Computed values

According to r²SCAN, YP5 (P21/m) has a mean electron mass of 0.49 m_e.
At the r²SCAN level, In<sub>5</sub>Pt<sub>2</sub>Y (Immm) shows a mean Bader basin volume (Y) of 17.8 Å³, a mean Bader basin volume (Pt) of 26.8 Å³ and a mean Bader basin volume (In) of 21.3 Å³.
According to r2SCAN+SOC, Ag6Si (C2/m) has a density of states within about 0.2 eV of the Fermi level of 0.242 states/eV per atom.
According to MACE-MPA-0 (machine-learned potential), ScNbO<sub>4</sub> (scandium niobate) (Cmc2<sub>1</sub>) has a volume of 13 Å³/atom.
At the WC level, the (10-10) surface of Y3Au2Ag3 (P-62m) (19.1 Å film) (remark: doubtful: it includes the strain energy of another functional's geometry) shows a surface energy of 1.7 J/m2.
At the PET-OMat-S (machine-learned potential) level, Ba2SrCaTe4 (P2/m) shows a volume of 40 Å³/atom.
According to r²SCAN, InScY (I4mm) has a plasma frequency of 3.01 eV, a rms Fermi velocity of 4.25 ×10⁵ m/s, a resistivity times mean free path of 24.7 ×10⁻¹⁶ Ω m², a lowest plasma frequency of 0.96 eV, a highest plasma frequency of 3.62 eV and a resistivity times mean free path along best axis of 17.2 ×10⁻¹⁶ Ω m².
At the HSE level, an aluminum monovacancy in ordered In<sub>0.75</sub>Al<sub>0.25</sub>N (Cm) shows a transition level above valence band (+3/+1) of 0.57 eV, a transition level below conduction band (+3/+1) of 0.84 eV, a transition level above valence band (+1/0) of 1.40 eV and a transition level below conduction band (+1/0) of 0.01 eV.
According to r²SCAN, HfS (hafnium monosulfide) (P6<sub>3</sub>/mmc) (fixed TiS cell) has a lowest optical phonon at the zone centre (negative if imaginary) of 160.3 cm⁻¹.
According to r2SCAN+rVV10, VReMoO8 (P3m1) has a volume of 15 Å³/atom.
At the HSE level, sulfur on the bismuth site in alpha-NaFeO2-type potassium bismuth sulfide shows a transition level above valence band (+1/-1) of 1.23 eV and a transition level below conduction band (+1/-1) of 0.91 eV.
At the r²SCAN level, Sc4Ru2PdSn (R-3m) shows an interband ε2 (3 eV) of 14 and an interband ε2 (5 eV) of 11.
According to r2SCAN+rVV10, CaBi4S7 (Cm) has an energy of formation of -0.8 eV/atom.
At the r2SCAN with HSE06 band edges level, Si on Mg's site in high-temperature clinoenstatite (MgSiO3) (C2/c) (site 4e at 0 0.1 0.25, in the growth that favours it most) (remark: further charges may be stable) shows a formation energy with Fermi level in mid gap of 1.55 eV.
According to r²SCAN, MnIrCuGa (F-43m) has a volume of 13 Å³/atom.
At the r2SCAN+D3(BJ)-ATM+SOC level, platinum at the silver position in CuAgLa<sub>2</sub> (Pmn2<sub>1</sub>) (1 out of 8) (remark: doubtful: it includes the strain energy of another functional's geometry) shows a substitution energy of -2.2 eV.